At the PBEsol level, HgZn4TeS4 [P1] shows an electron band mass of 0.12 m_e.
At the r²SCAN level, Ba2O4Tc [#139] shows an electron band mass of 0.69 m_e.
According to HSE06 with spin-orbit coupling where it matters, over all directions, molybdenum oxytrifluoride [#63] (remark: without spin-orbit coupling) has an electron band mass of 0.50 m_e.
At the r2SCAN+SOC level, CuIn3P2S2 [#115] (remark: doubtful: the gap is so narrow that the bands may be inverted) shows an electron band mass of 0.07 m_e.